orthorhombic Ca5As4 (space group Cmce, No. 64), at a temperature of 600 K | r²SCAN+rVV10 | frequency below which heat is carried in 100 nm grains (50%) 55 cm-1 | frequency below which heat is carried in 100 nm grains (90%) 150 cm-1
SrMgPt2In (space group I-4m2) | DFT (r2SCAN) | states at the Fermi level per eV per atom of its element (Sr 4d) 0.34 | states at the Fermi level per eV per atom of its element (Pt 5d) 0.23 | states at the Fermi level per eV per atom of its element (In 5s) 0.087 | states at the Fermi level per eV per atom of its element (In 5p) 0.57
MgS (space group F-43m) | LAK | energy of formation -1.67 eV/atom; vs measured: MgS (Fm-3m): formation enthalpy = -351.6 kJ/mol, or -1.822 eV/atom (298 K)
orthorhombic AgAu2Sn3 (space group Pnma, No. 62) | DFT (r2SCAN) | plasma frequency 4.71 eV | rms Fermi velocity 7.55 ×10⁵ m/s | resistivity times mean free path 17.8 ×10⁻¹⁶ Ω m² | lowest plasma frequency 4.06 eV | highest plasma frequency 5.74 eV | resistivity times mean free path along best axis 12.6 ×10⁻¹⁶ Ω m²
LuCo3 (space group R-3m) | DFT (r2SCAN) | cohesive energy 4.79 eV/atom | density 10.42 g/cm³
tetragonal Mg3CuAg2 (space group P4/mmm, No. 123) | DFT (r2SCAN) | states at the Fermi level 0.26 per eV per atom
orthorhombic Ba8PdAu2N (space group Cmmm, No. 65) | DFT (r2SCAN) | resistivity times mean free path along worst axis 52.5 ×10⁻¹⁶ Ω m²
tetragonal Ti3Fe2Ag (space group P4/mmm, No. 123) | DFT (r2SCAN) | states at the Fermi level per eV per atom of its element (Ti 3d) 0.63 | states at the Fermi level per eV per atom of its element (Fe 3d) 0.36 | states at the Fermi level per eV per atom of its element (Ag 4d) 0.068
tetragonal ordered Mg0.2Cd0.8Te (space group I-4m2, No. 119), Mg vacancy | r²SCAN+rVV10 with HSE06 band edges (remark: further charges may be stable) | zero phonon line (electron capture at charge -1) 1.12 eV | relaxation energy (electron capture at charge -1) 0.37 eV | mean phonon energy (electron capture at charge -1) 15 meV | lower bound on the Huang Rhys factor (electron capture at charge -1) 24.7 | classical barrier to nonradiative capture (electron capture at charge -1) 0.37 eV | emission peak if radiative (electron capture at charge -1) 0.74 eV
orthorhombic nickel selenite (NiSeO3) (space group Pnma, No. 62) | r²SCAN+rVV10 (remark: not the ground state) | net moment 0.40 μB/atom
monoclinic GaPoBr (space group P21/c, No. 14) | r²SCAN+rVV10 | energy above hull 20 meV/atom | cohesive energy 2.88 eV/atom | density 6.07 g/cm³ | formation energy with spin-orbit coupling -0.514 eV/atom
hexagonal barium nickelate (BaNiO3) (space group P63cm, No. 185), temperature: 300 | DFT (r2SCAN) | lattice thermal conductivity in its best direction at 300 K by the Boltzmann equation in r2SCAN 38.74 W/(m K) | mean lattice thermal conductivity with one isotope of each element at 300 K by the Boltzmann equation in r2SCAN 15.61 W/(m K) | share of the heat-carrying phonons' scattering that is by four-phonon collisions at 300 K by the Boltzmann equation in r2SCAN 11.6 % | free path beyond which half of the heat is carried at 300 K by the Boltzmann equation in r2SCAN 21.9 nm | lattice thermal conductivity along a at 300 K by the Boltzmann equation in r2SCAN 2.64 W/(m K) | lattice thermal conductivity along b at 300 K by the Boltzmann equation in r2SCAN 2.64 W/(m K)
3R-tantalum diselenide | r²SCAN+rVV10 (remark: may be too low, without LO-TO splitting) | highest phonon frequency 269 cm-1
tetragonal RuPt (space group P4/mmm, No. 123) | hybrid DFT (HSE06) | density of states within about 0.4 eV of the Fermi level 0.945 states/eV per atom
monoclinic Mo2SbS2 (space group P21/m, No. 11) | DFT (r2SCAN) | energy of formation -0.61 eV/atom
monoclinic Pd5Te7 (space group C2/m, No. 12) | DFT (r2SCAN) | colour CIELAB (L*) 86 | colour CIELAB (a*) 0.00 | colour CIELAB (b*) 4 | colour CIELAB (C*) 4
tetragonal BeGeSb2 (space group I-42d, No. 122) | r²SCAN+rVV10 | thermal expansion at 300 K (a) 6.5 ppm/K | thermal expansion at 300 K (b) 6.5 ppm/K | thermal expansion at 300 K (c) 6.5 ppm/K
rhombohedral RbK4CuSb2 (space group R-3m, No. 166) | DFT (r2SCAN) | volume 36.4 Å³/atom
trigonal strontium digermanide (SrGe2) (space group P-3m1, No. 164) | DFT (r2SCAN) | electron phonon coupling lambda 0.15 | three lowest branches share of lambda 38 % | superconducting temperature 0.00 K | superconducting temperature anisotropic 0.00 K | Sommerfeld coefficient with phonon enhancement 0.77 mJ/(K² mol of formula units) | states of both spins at Fermi level 0.09 per eV per atom
tetragonal Ba4BiPO (space group I4mm, No. 107) | r²SCAN+SOC (remark: The undoped crystal's own electrons and holes change the coefficient by 10 μV/K or more up to 10¹⁸ per cm³ at 600 K and up to 10¹⁹ at 900 K, and the second set's often at heavier doping and lower temperature too. Those values hang on the gap, and on giving electrons and holes the same relaxation time. r2SCAN usually makes a gap too narrow. HSE06 gives these bands a gap of 0.69 eV) | undoped Seebeck coefficient (300 K) -43 μV/K | undoped Seebeck coefficient (600 K) -43 μV/K | undoped Seebeck coefficient (900 K) -51 μV/K
orthorhombic V2CN (space group Amm2, No. 38) | DFT (PBEsol) | elastic Debye temperature 765.8 K
monoclinic Cu4HfO4 (space group P21, No. 4) | DFT (r2SCAN) | calculated least direct gap 0.61 eV
Ir2FeAl (space group P4/mmm) | DFT (r2SCAN) | colour CIELAB (L*) 76 | colour CIELAB (a*) 0.00 | colour CIELAB (b*) -1 | colour CIELAB (C*) 1
monoclinic BaCaMoF7 (space group P21/c, No. 14) | r²SCAN+U | energy above hull 24 meV/atom | density 4.47 g/cm³